Calculated properties

1. K6OBr4 (R-3c, no. 167): r2SCAN unit cell volume (hexagonal axes) 2142 Å³, number of atoms in the cell 66, volume per atom 32.46 Å³
2. Ta-Nb compound TaNb (Pm-3m, no. 221): MACE-MPA-0 (machine-learned potential) unit cell volume 36.54 Å³, number of formula units Z 1, volume per atom 18.27 Å³
3. B1 scandium monophosphide: LDA unit cell volume 141.3 Å³, number of formula units Z 4
4. ScCoSi (P4/nmm): MS0 unit cell volume 90.54 Å³, number of atoms in the cell 6